First-principles data

W2MoS3O6 (Cmmm) / PBEsol / volume of the unit cell (Z = 2) 436.3 Å³
spinel MgV2O4 / r2SCAN / cell volume V 591.9 Å³ / number of atoms in the cell 56 / volume per atom 10.57 Å³
NaCaIn3P4 (P-43m) / PBE+D4 / unit cell volume (9 atoms) 237.6 Å³
LaZnGa3 (I-4m2) / MACE-MPA-0 (machine-learned potential) / cell volume (10 atoms) 202.0 Å³
Ag2Zn2InGa (Pm) / PET-MAD-S 1.6 (machine-learned potential) / conventional cell volume 105.6 Å³ / number of formula units Z 1 / volume per atom 17.59 Å³
Tl2TeCl2Br4 (I4/m) / vdW-DF-C09 / unit cell volume 546.7 Å³ / number of atoms in the cell 18
tetragonal spinel manganese orthotitanate / r2SCANh / unit cell volume (Z = 4) 321.4 Å³
V2CAs (P63/mmc) / r2SCAN / volume of the conventional unit cell 94.40 Å³ / number of atoms in the cell 8
ZrGeSi4N8 (R3m) / PET-MAD-S 1.6 (machine-learned potential) / volume of the conventional unit cell (hexagonal axes, Z = 3) 398.7 Å³
palmierite-type Rb2PbMo2O8 / r2SCAN / cell volume V (hexagonal axes, 39 atoms) 689.5 Å³ / volume per atom 17.68 Å³
SeO2 (Aea2) / HSE06+D3(BJ) / cell volume V (Z = 4) 193.7 Å³ / volume per atom 16.14 Å³
Nb5Ge (P-62m) / r2SCAN+rVV10 / conventional cell volume 105.8 Å³ / number of atoms in the cell 6
Sr2Fe2BiAsN (Cm) / PET-OMat-S (machine-learned potential) / conventional cell volume 294.1 Å³ / number of atoms in the cell 14 / volume per atom 21.01 Å³
zinc-blende GaP (F-43m) / HSE06 / cell volume V 163.2 Å³ / number of atoms in the cell 8
eta2-AlCu (C2/m) / EAM (force field) / conventional cell volume (20 atoms) 268.8 Å³
ordered Mg0.25Zn0.75Se0.25Te0.75 (R3m) / LDA / volume of the unit cell (hexagonal axes, 24 atoms) 650.2 Å³ / volume per atom 27.09 Å³
ordered Ge0.5Si0.5C (P63mc) / PBEsol / conventional cell volume 88.83 Å³ / number of atoms in the cell 8 / volume per atom 11.10 Å³
MgSiAsP (I212121) / LDA / volume of the conventional unit cell (Z = 4) 345.9 Å³ / volume per atom 21.62 Å³
La2BiN (P4/nmm) / r2SCAN / unit-cell volume 223.4 Å³ / number of atoms in the cell 8
Y3Sc3Al2N8 (R3m) / HSE06 / unit cell volume (hexagonal axes, 48 atoms) 562.0 Å³ / volume per atom 11.71 Å³
Hf3NbC4 (R-3m) / r2SCAN / unit cell volume (hexagonal axes, Z = 3) 291.6 Å³
Al4Mo2O9 (P-3c1) / HSE06 / volume of the conventional unit cell 279.9 Å³ / number of atoms in the cell 30
TcNi (P4/mmm) / AM05 / cell volume V 24.11 Å³ / number of formula units Z 1
TlInAl2Po4 (P4/mcc) / PET-MAD-S 1.6 (machine-learned potential) / unit cell volume 552.4 Å³ / number of formula units Z 2